Computed values

Formula	Space group	System	Method	Remark	Result
Sr₂FeAlO₅	No. 36	-	r2SCAN+U	-	splitting between the top valence band and the next same-spin band 0.00 eV
CsVO₃	No. 57	electrons	HSE06 with spin–orbit coupling	The electrons are so heavy that they may hop rather than move in bands, which the calculation assumes	S (900 K, doping 1e+18 cm⁻³) -829 uV/K; S (900 K, doping 1e+19 cm⁻³) -631 uV/K; S (900 K, doping 1e+20 cm⁻³) -432 uV/K; S (900 K, doping 1e+21 cm⁻³) -230 uV/K